DFT results

Within PBEsol, cementite (Fe3C) (Pnma) is found to have a μ$_{spin}$(Fe) of 1.72 μ_B.
LaNiRhAsP (P4/nmm) was studied in r2SCAN, where its DOS at E$_F$ equals 0.31 per eV per atom.
NaInGeSe4 (P21/c) was studied in a fit to the RPA's screening (on r²SCAN's bands), where its inverse screening length equals 1.12 Å⁻¹.
Within r²SCAN+U, eveite (Mn$_2$(AsO$_4$)(OH)) is found to have a principal EFG component V$_{zz}$ at the H site of 4.31 ×10²¹ V/m², an asymmetry parameter η of the H EFG tensor of 0.02, a magnitude of C$_Q$(H) of 0.298 MHz, a H NQR frequency ν$_{NQR}$ (highest line) of 0.225 MHz, a principal EFG component V$_{zz}$ at the As site of -1.64 ×10²¹ V/m² and an asymmetry parameter η of the As EFG tensor of 0.92.
The 119Sn Mössbauer spectrum of Ba2Zn4SnGe3 (P-4m2) was studied in r2SCAN, where its isomeric shift of Sn referred to CaSnO$_3$ or SnO$_2$ equals 2.17 mm/s, its nuclear quadrupole splitting of Sn equals 1.72 mm/s, its principal EFG component V$_{zz}$ at the Sn site equals -20.8 ×10²¹ V/m² and its asymmetry parameter η of the Sn EFG tensor equals 0.00.
Within r²SCAN+rVV10, USCl$_3$ (No. 74) is found to have a max. atomic-sphere spin moment m$_s$ of 1.14 μ_B and an E(best non-AM order) − E(best AM order) of -0.9 meV per magnetic atom.
Zn4BiSe2Cl (I4/mmm) was studied in r2SCAN, where its formation energy from the elements equals -0.33 eV atom⁻¹.
Within LDA, Zr$_3$As$_4$ (No. 220) (remark: doubtful: it includes the strain energy of another functional's geometry) is found to have a formation energy from the elements of -1.02 eV atom⁻¹.